Calculated properties

Mg3Zn2O5 (R-3m) | DFT-PBEsol | unit cell volume (hexagonal axes): 284.8 Å³ | number of formula units Z: 3 | volume per atom: 9.493 Å³
YbScRh2Te2 (P-4m2) | DFT (r2SCAN) | cell volume V (Z = 1): 129.3 Å³ | volume per atom: 21.54 Å³
In2GaAsP2 (I-4m2) | optB86b-vdW | cell volume V (12 atoms): 299.4 Å³ | volume per atom: 24.95 Å³
Ca3B2N4 (Pm-3m) | DFT (r2SCAN) | unit cell volume (Z = 3): 380.4 Å³ | volume per atom: 14.09 Å³
B4N3P (P-6m2) | RPBE+D3 | volume of the unit cell (8 atoms): 87.34 Å³
NbCoSi (P-62m) | DFT-PBEsol | conventional cell volume: 117.9 Å³ | number of formula units Z: 3
Ni2Pt (P-3m1) | DFT-PBEsol | volume of the conventional unit cell (3 atoms): 36.84 Å³
SnO (stannous oxide) (Pmn21) | rev-vdW-DF2 | cell volume V: 76.20 Å³ | number of atoms in the cell: 4
Ni3PtSeTe3 (P3m1) | DFT-PBEsol | unit cell volume (8 atoms): 143.2 Å³
Zn3Cd2S4Se (P1) | Stillinger-Weber (force field) | conventional cell volume (10 atoms): 224.2 Å³
LiTiRhSn (F-43m) | DFT (LDA) | cell volume (16 atoms): 234.8 Å³
AgAu6Sn (Amm2) | DFT (r2SCAN) | volume of the conventional unit cell: 290.7 Å³ | number of atoms in the cell: 16 | volume per atom: 18.17 Å³
AgCuAu (I4mm) | PET-OMAD-S (machine-learned potential) | conventional cell volume: 89.96 Å³ | number of formula units Z: 2
Rh(AsF6)F2 (P-1) | r2SCAN+rVV10 | unit-cell volume: 261.8 Å³ | number of atoms in the cell: 20
ThAs2 (P4/nmm) | DFT (LDA) | unit cell volume: 137.3 Å³ | number of atoms in the cell: 6 | volume per atom: 22.88 Å³
lutetium hafnate pyrochlore | MACE-MPA-0 (machine-learned potential) | unit-cell volume: 1118 Å³ | number of formula units Z: 8
Co (cobalt) (Cmcm) | DFT-PBE | cell volume V: 43.24 Å³ | number of atoms in the cell: 4 | volume per atom: 10.81 Å³
KGaS2 (potassium thiogallate) (C2/c) | DFT (r2SCAN) | volume of the conventional unit cell (64 atoms): 1596 Å³
Mg2GaSbO6 (R3) | DFT (r2SCAN) | volume of the conventional unit cell (hexagonal axes): 315.9 Å³ | number of formula units Z: 3 | volume per atom: 10.53 Å³
hexagonal palladium silicide | DFT (r2SCAN) | volume of the conventional unit cell (9 atoms): 126.9 Å³ | volume per atom: 14.10 Å³
NaSnBr3 (R-3) | r2SCAN+rVV10 | unit-cell volume (hexagonal axes, Z = 6): 977.1 Å³ | volume per atom: 32.57 Å³
WNb3S8 (P-6m2) | GFN1-xTB (tight binding) | cell volume V: 198.0 Å³ | number of formula units Z: 1
C4H12Br4FeAs (F-43m) | MACE-MPA-0+D3(BJ) (machine-learned potential) | unit-cell volume: 1375 Å³ | number of formula units Z: 4
hcp indium | TPSS | unit cell volume: 52.79 Å³ | number of atoms in the cell: 2